According to r2SCAN, orthorhombic PtSn3Y in No. 65 has a (ρλ)_max (worst transport axis) of 100 ×10⁻¹⁶ Ω m².

At the r²SCAN with HSE06 band edges level, Mg vacancy in clinoenstatite (MgSiO3) in P21/c (site 4e at 0.24 0.01 0.46, in the growth that favours it most) shows a formation energy at the VBM for charge state +3 of 4.01 eV, a formation energy at the VBM for charge state -1 of 5.17 eV and a formation energy at the VBM for charge state -2 of 8.04 eV.

At the r2SCAN level, rhombohedral Ni3Sc2Si in No. 166 shows an elastic constant C11 of 291 GPa, an elastic constant C12 of 81.1 GPa, an elastic constant C13 of 92.1 GPa, an elastic constant C33 of 297 GPa, an elastic constant C44 of 66.5 GPa and an elastic constant C14 of 1.6 GPa.

According to r²SCAN+rVV10, triclinic C11H15ClN2O3S in No. 2 has an E_above_hull of 202 meV per atom, an E_coh of 4.61 eV atom⁻¹ and a mass per unit volume of 1.56 g/cm^3.

At the PBEsol level, hexagonal Mo2Ti in No. 194 shows a C33 of 295.6 GPa, a C44 of 46.34 GPa, a Poisson's ratio (Voigt–Reuss–Hill average) of 0.361, a polycrystalline longitudinal sound velocity of 6.016 km/s, a polycrystalline transverse sound velocity of 2.804 km/s and a Debye temperature derived from elastic moduli of 369.8 K.

According to r²SCAN+rVV10, Si3As2S3 in P1 has a volume per atom of 23.5 Å³ per atom.

According to r2SCAN, cubic F10NaY3 in No. 225 has an electronic band gap at the r2SCAN level without SOC of 7.25 eV.

According to r²SCAN with HSE06 band edges, La on Sc's site in BaLa2Sc2O7 in P42/mnm has a charge-state transition level (+1/0) referenced to the VBM of 0.75 eV and a donor ionization energy (+1/0) of 4.58 eV.

According to r2SCAN, orthorhombic AgAu5Pd6 in No. 65 has an absorptive part ε2 of the interband dielectric function averaged from 800 to 2500 nm of 25.

According to r²SCAN+rVV10, the Mn_Nb defect in monoclinic Ba2LaNbO6 in No. 12 (1-in-4 replacement) has a net spin magnetic moment per cell of 2 μ_B and a largest single-site spin moment (m_max) of 2.205 μ_B.

At the HSE06 level, triclinic I6InO18Rb3 in No. 2 shows a theoretical energy band gap of 4.21 eV.

According to r²SCAN+U, Sr3Fe2RhO9 in P-3m1 has a mean atomic spin moment of iron including its induced spin density of 4.4 μ_B and a mean atomic spin moment of rhodium including its induced spin density of 2.8 μ_B.

At the PET-OMAD-S (machine-learned potential) level, TiNb2B4 in Immm shows a bulk modulus B0 of 234 GPa.

According to r2SCAN, monoclinic Mn2Na2S3 in No. 15 has a net magnetization of 0.00 μB per atom.

According to r²SCAN+rVV10, Ga5In3P8 in P3m1 has a CBM effective mass of 0.19 m_0.

At the PBEsol level, the Co_Ta× defect in tetragonal CoTa2Ti2 in No. 139 (25-atom simulation cell) shows a spin polarization near the Fermi level of -1.07 % and a largest single-site spin moment (m_max) of 0.380 μ_B.

At the r²SCAN with HSE06 band edges level, the F_O defect in monoclinic Fr2O12W3Zr in No. 5 (Wyckoff 4c, x = 0.13, y = 0.33, z = 0.06, in the chemical potential limit that most favors the defect) (remark: further charges may be stable) shows a defect formation energy E^f for a mid-gap Fermi level of -1.09 eV.

According to r²SCAN with HSE06 band edges, the O_i defect in monoclinic B2O6TiZn in No. 14 (under the most favorable growth conditions for the defect) has a formation energy at the VBM for charge state +2 of 1.68 eV, a formation energy at the VBM for charge state +1 of 2.42 eV, a formation energy at the VBM for charge state 0 of 3.44 eV, a formation energy at the VBM for charge state -1 of 6.22 eV and a formation energy at the VBM for charge state -2 of 8.27 eV.

At the r2SCAN level, U4Re7Si6 in Im-3m shows a mass per unit volume of 14.48 g/cm^3, an E_hull (compound itself excluded from the hull) of -51 meV per atom, an E_coh of 6.52 eV atom⁻¹ and a Fermi-level density of states of 0.51 per eV per atom.

At the r2SCAN level, orthorhombic Ge4IrMn2RuY2 in No. 21 shows a mean bond length at the Ir site for 4-fold coordination of 2.491 angstrom.

According to HSE06, tetragonal CrMgO10Si4 in No. 130 has a theoretical energy band gap of 4.63 eV.

At the HSE06 level, orthorhombic BaCuLaSe2Te in No. 63 shows a theoretical minimum direct band gap of 1.86 eV, a theoretical Eg (with SOC) of 1.56 eV and a theoretical min. direct gap (incl. SOC) of 1.71 eV.

At the r2SCAN level, rhombohedral B6Fe12Sr in No. 166 shows a closest Fe–B contact distance of 2.06 angstrom and a closest Sr–B contact distance of 3.11 angstrom.

At the r2SCAN level, tetragonal Pd2PtRh in No. 123 shows a mass per unit volume of 14.3 g/cm^3.

At the r2SCAN level, tetragonal AsCrMg in No. 129 shows a volume per atom of 17.7 Å³ per atom.

At the r2SCAN level, YIrAs in I41md shows an ε2 at 3 eV excluding the intraband (Drude) term of 9.7 and an ε2 at 5 eV excluding the intraband (Drude) term of 8.0.

At the evGW0@r²SCAN level, tetragonal Be2Cd3SSe4 in No. 119 shows a theoretical energy band gap of 2.17 eV.

At the an independent-particle absorption spectrum (r²SCAN, shifted to G0W0's gap) level, tetragonal BPSi2 in No. 122 (remark: 2.06 eV above the gap) shows an E(α = 1 μm⁻¹) of 3.13 eV.

At the r²SCAN+rVV10 level, tetragonal BaCuGe2Zn in No. 119 shows a bulk modulus B0 of 70 GPa.

At the r2SCAN level, cubic AsBa2LaO6 in No. 225 shows a vibrational Helmholtz free energy at 50 K of 55 meV per atom, a vibrational Helmholtz free energy at 100 K of 52 meV per atom, a vibrational Helmholtz free energy at 200 K of 39 meV per atom, a vibrational Helmholtz free energy at 298 K of 18 meV per atom, a vibrational Helmholtz free energy at 600 K of -86 meV per atom and a vibrational Helmholtz free energy at 1000 K of -281 meV per atom.

At the r2SCAN level, monoclinic Na2S4SbTm in No. 10 shows an electron DOS mass mde of 0.70 m_0, an effective conduction band density of states (300 K) of 1.5e+19 cm⁻³, an energy separation between the two lowest conduction bands of 0.58 eV, an effective hole mass of 0.65 m_0, a m*_DOS,h of 1.1 m_0 and an effective DOS Nv (T = 300 K) of 2.8e+19 cm⁻³.

At the r2SCAN level, Na4RuH6 in R-3c shows a highest LO frequency of the IR-active modes of 1441 cm^-1.